Calculations on NaMn6Ge6 (P6/mmm) with r²SCAN yield a unit-cell volume of 190.8 Å³ and a number of formula units Z of 1.
Calculations on CoB (cobalt monoboride) (Pnma) with LDA yield a unit-cell volume of 58.69 Å³ and a number of atoms in the cell of 8.
With HSE03+SOC, we obtain for Ta9Sn2Pb (C2/m) a unit-cell volume of 448.4 Å³ and a number of formula units Z of 2.
With optB88-vdW, we obtain for rutile SnO2 (P42/mnm) a unit-cell volume of 76.19 Å³, a number of formula units Z of 2 and a volume per atom of 12.70 Å³.
With r²SCAN, we obtain for Hf$_3$Zn$_5$ (Cmcm) a unit-cell volume of 536.3 Å³ and a number of formula units Z of 4.
With r²SCAN+rVV10, we obtain for alpha-trimagnesium diantimonide a unit-cell volume of 129.6 Å³, a number of atoms in the cell of 5 and a volume per atom of 25.92 Å³.
Calculations on Y$_6$N$_5$F (C2/m) with r²SCAN yield a unit-cell volume (24 atoms) of 353.0 Å³.
Calculations on USi3 (Pm-3m) with GGA-PBE yield a unit-cell volume of 65.20 Å³ and a number of atoms in the cell of 4.
With GGA-PBEsol, we obtain for SnGeSi$_2$O$_8$ (C2/m) a unit-cell volume of 222.3 Å³, a number of formula units Z of 2 and a volume per atom of 9.264 Å³.
Calculations on BaCdPF (P4/nmm) with HSE06 yield a unit-cell volume of 180.5 Å³ and a number of formula units Z of 2.
Calculations on ScBi$_2$SbTe$_6$ (Cm) with PET-MAD-S 1.6+D3(BJ) (machine-learned potential) yield a unit-cell volume (Z = 2) of 660.8 Å³.
Calculations on InGa$_2$Al$_3$As$_6$ (P3m1) with r²SCAN yield a unit-cell volume (12 atoms) of 284.7 Å³.
With MACE-MPA-0 (machine-learned potential), we obtain for Cd4ZnTe5 (Imm2) a unit-cell volume (20 atoms) of 705.3 Å³.
With PET-OMat-S (machine-learned potential), we obtain for Ca$_2$FeCoO$_6$ (Fm$\bar{3}$m) a unit-cell volume (40 atoms) of 439.3 Å³ and a volume per atom of 10.98 Å³.
Calculations on Ba$_4$Mg$_5$Y (P4/mmm) with PET-OMat-S (machine-learned potential) yield a unit-cell volume (Z = 1) of 381.0 Å³.
Calculations on monoclinic AuKCl2 (#12) with r²SCAN yield a unit-cell volume of 299.8 Å³ and a number of formula units Z of 2.